Calculated properties

| crystal | symmetry | case | theory | remark | result |
|---|---|---|---|---|---|
| magnesium germanium nitride | R-3m | - | DFT (LDA) | doubtful: it includes the strain energy of another functional's geometry | ΔH$_{f}$ -0.02 eV atom⁻¹ |
| Ni$_{5}$AgZn$_{6}$ | Cmmm | - | DFT-r2SCAN | - | ΔH$_{f}$ -0.19 eV atom⁻¹ |
| NaCuHfTeSe$_{2}$ | Cmcm | - | DFT-r2SCAN | - | shortest Cu–Se bond length 2.40 Å; shortest Cu–Te bond length 2.58 Å; shortest Hf–Se bond length 2.69 Å; shortest Na–Se bond length 3.07 Å |
| GaPSeS$_{3}$ | P1 | - | DFT-r2SCAN | - | wavenumber of the most intense infrared band 537 cm-1; absolute infrared intensity of the most intense band 449 km/mol; total infrared intensity 2108 km/mol; highest polar longitudinal optical phonon frequency 566 cm-1 |
| Mg3Pt2Ge3 | Cmcm | - | DFT-r2SCAN | - | CIE L* 77; CIE 1976 a* coordinate 2; CIE b* 2; C* 3 |
| C$_{21}$H$_{28}$Cl$_{6}$O$_{3}$ | P1 | - | DFT-HSE06 | - | calculated direct band gap 3.95 eV; calculated band gap in the presence of spin-orbit coupling 3.94 eV |
| Ge$_{2}$SiS$_{4}$ | P2$_{1}$/c | holes in the valence band | r2SCAN with spin–orbit coupling | - | maximum PF/τ at 300 K 9.5 ×10¹⁰ W/(m K² s); maximum PF/τ at 600 K 15 ×10¹⁰ W/(m K² s); maximum PF/τ at 900 K 17 ×10¹⁰ W/(m K² s) |
| zinc oxide | P3m1 | - | DFT-r2SCAN | signs depend on the cell's orientation | bare electronic contribution to r$_{33}$ -4.81 pm/V; bare electronic contribution to r$_{13}$ 2.18 pm/V; bare electronic contribution to r$_{51}$ 2.17 pm/V; bare electronic contribution to r$_{22}$ 1.93 pm/V |
| Sr$_{2}$SmPaO$_{6}$ | P2$_{1}$/c | - | DFT-r2SCAN | - | splitting of the top two valence bands 0.00 eV |
| BeCuGaSe$_{3}$ | Cc | -1% (001) biaxial strain | GLLB-SC | - | calculated E$_{gap}$ 2.24 eV |
| UNiGa$_{5}$ | P4/mmm | - | DFT-r2SCAN | - | n(Ga 4s) per atom summed over filled states 1.0; normalized first moment of the occupied Ga 4s projected density of states about E$_{F}$ -6.46 eV; n(Ga 4p) per atom summed over filled states 1.9; normalized first moment of the occupied Ga 4p projected density of states about E$_{F}$ -3.55 eV |
| Y$_{3}$As$_{2}$S | Immm | - | DFT-r2SCAN | - | interband part of Im ε(ω) at a photon energy of 0.5 eV 4.4; interband part of Im ε(ω) at a photon energy of 0.75 eV 1.0; interband part of Im ε(ω) at a photon energy of 1 eV 0.41; interband part of Im ε(ω) at a photon energy of 1.25 eV 0.23; interband part of Im ε(ω) at a photon energy of 1.5 eV 0.15; interband part of Im ε(ω) at a photon energy of 2 eV 3.1 |